DFT results

When orthorhombic CaZrO3 is calculated with r2SCAN, quasi-harmonic to first order, at constant pressure, with the electrons' part, if any, the heat capacity at constant pressure at 300 K by r2SCAN is 102.0 J/(mol K). As measured, it has a heat capacity of 99.2 J/(mol K) (300 K).